First-principles data

double perovskite strontium zinc tungstate in P21/c, no. 14 by r²SCAN → energy above hull 0.0 meV/atom, cohesive energy 5.72 eV/atom, density 6.92 g/cm³, formation energy with spin-orbit coupling -2.703 eV/atom